| crystal | space group | method | states at Fermi level with spin-orbit coupling [per eV per atom] |
|---|---|---|---|
| Ba4AuAsO | #63 | r2SCAN+rVV10 | 0.37 |